Computed values

According to r²SCAN+rVV10, 1T-cobalt ditelluride has a Δa/a$_0$ in percent at a ΔV/V$_0$ of 1% of 0.15 and a percentage change in lattice constant c for a volume change of 1% of 0.71.

According to r²SCAN+U, YCo3O6 in C2/m has a Δa/a$_0$ in percent at a ΔV/V$_0$ of 1% of 0.28, a percentage b-axis strain at 1% volumetric strain of 0.28 and a percentage change in lattice constant c for a volume change of 1% of 0.43.

According to DFT-r2SCAN, Ba2AgF8 in Immm has a Δa/a$_0$ in percent at a ΔV/V$_0$ of 1% of 0.24, a percentage b-axis strain at 1% volumetric strain of 0.14 and a percentage change in lattice constant c for a volume change of 1% of 0.62.

At the DFT-r2SCAN level, CaNb$_2$O$_4$ in No. 57 shows a Δa/a$_0$ in percent at a ΔV/V$_0$ of 1% of 0.27, a percentage b-axis strain at 1% volumetric strain of 0.44 and a percentage change in lattice constant c for a volume change of 1% of 0.29.

At the DFT-r2SCAN level, BaCr2As2 in I4/mmm shows a Δa/a$_0$ in percent at a ΔV/V$_0$ of 1% of 0.32 and a percentage change in lattice constant c for a volume change of 1% of 0.37.

At the DFT-r2SCAN level, Sr$_3$Cu$_2$Fe$_2$O$_5$Se$_2$ in No. 139 shows a Δa/a$_0$ in percent at a ΔV/V$_0$ of 1% of 0.22 and a percentage change in lattice constant c for a volume change of 1% of 0.57.

At the DFT-r2SCAN level, CrB-type strontium monogermanide shows a Δa/a$_0$ in percent at a ΔV/V$_0$ of 1% of 0.28, a percentage b-axis strain at 1% volumetric strain of 0.38 and a percentage change in lattice constant c for a volume change of 1% of 0.34.

According to DFT-r2SCAN, In$_6$IrO$_{12}$ in No. 148 has a Δa/a$_0$ in percent at a ΔV/V$_0$ of 1% of 0.34 and a percentage change in lattice constant c for a volume change of 1% of 0.32.